Simulation summary

Crystal, Space group, Theory, Result
O6VY3, No. 36, r²SCAN+U, electron density of states mass 20 m_e; effective density of conduction states at 300 K 2.2e+21 per cm³; distance to the next conduction band of its spin 0.00 eV; hole density of states mass 27 m_e; effective density of valence states at 300 K 3.5e+21 per cm³; distance to the next valence band of its spin 0.00 eV
Rb3K2NpO6, C2/m, r²SCAN, electron density of states mass 39 m_e; effective density of conduction states at 300 K 6.1e+21 per cm³; distance to the next conduction band 0.89 eV; hole mass 5.9 m_e; hole density of states mass 12 m_e; effective density of valence states at 300 K 1.1e+21 per cm³
AtLiMg2O6, No. 146, r²SCAN, electron density of states mass 0.66 m_e; effective density of conduction states at 300 K 1.3e+19 per cm³; hole mass 7.1 m_e; hole density of states mass 18 m_e; effective density of valence states at 300 K 1.9e+21 per cm³; distance to the next valence band 0.03 eV
F9K3Mg2Pd, No. 164, r²SCAN, electron density of states mass 14 m_e; effective density of conduction states at 300 K 1.4e+21 per cm³; distance to the next conduction band of its spin 0.01 eV; hole mass 7.4 m_e; hole density of states mass 9.1 m_e; effective density of valence states at 300 K 6.9e+20 per cm³